Crystal & Space group & Theory & Total magnetic moment [μB/formula unit] \\
\hline
In2AlAsP2 & P2 & r²SCAN+rVV10 & 0.00 \\
Co$_{4}$Ba$_{2}$Ge$_{3}$As & Amm2 & r2SCAN meta-GGA & 0.00 \\